DFT results

Compound & Space group & Theory & Result \\
\hline
BaPt$_3$Ge$_3$ & Pm-3n & r2SCAN & avg. Bader charge (Ba) 1.44 e; avg. Bader charge (Pt) -1.00 e; avg. Bader charge (Ge) 0.52 e \\
Rb$_2$Mg$_3$F$_8$ & C2/m & r2SCAN & avg. Bader charge (Rb) 0.91 e; avg. Bader charge (Mg) 1.79 e; avg. Bader charge (F) -0.90 e \\
LaCu$_2$InGe & P4/nmm & r2SCAN & avg. Bader charge (La) 1.54 e; avg. Bader charge (Cu) -0.38 e; avg. Bader charge (In) -0.10 e; avg. Bader charge (Ge) -0.68 e \\
HoAgS$_2$ & P4$_3$2$_1$2 & r2SCAN & avg. Bader charge (Ag) 0.40 e; avg. Bader charge (Ho) 1.99 e; avg. Bader charge (S) -1.20 e \\
Ag$_2$AuSb & P4/mmm & r2SCAN & avg. Bader charge (Ag) 0.11 e; avg. Bader charge (Au) -0.44 e; avg. Bader charge (Sb) 0.21 e \\
K$_3$ScGe$_2$O$_7$ & P6$_3$/mmc & r2SCAN & avg. Bader charge (K) 0.85 e; avg. Bader charge (Sc) 2.17 e; avg. Bader charge (Ge) 2.45 e; avg. Bader charge (O) -1.38 e \\
Ni$_5$Cu$_2$Al & I4/mmm & r2SCAN & avg. Bader charge (Ni) -0.42 e; avg. Bader charge (Cu) 0.02 e; avg. Bader charge (Al) 2.06 e \\
ZrTi$_2$NbN$_4$ & P2/m & r2SCAN & avg. Bader charge (Zr) 1.99 e; avg. Bader charge (Ti) 1.85 e; avg. Bader charge (Nb) 1.74 e; avg. Bader charge (N) -1.86 e \\